formula; space group; functional; remark; result
CuGe₂Te₄; P-42m; r2SCAN+rVV10; -; DOS(EF) 0.41 per eV per atom
GaN channel with a Zr₀.₈P₀.₂O₁.₂₈N₀.₅₅ dielectric; -; r2SCAN with hybrid band edges; "a learned potential made the glass; this method failed a lab check: barrier for electrons"; conduction band offset (barrier for electrons) 1.102 eV
NbRuAs; F-43m; GGA-PBEsol; doubtful: the gap is so narrow that the bands may be inverted; me* 0.28 m_e
amorphous Hf82Zr10La8 oxide; -; r2SCAN+rVV10; a learned potential made the glass; "phonon heat capacity Cv(500 K) in the harmonic approximation 0.334 J/(g K); phonon heat capacity Cv(600 K) in the harmonic approximation 0.345 J/(g K)"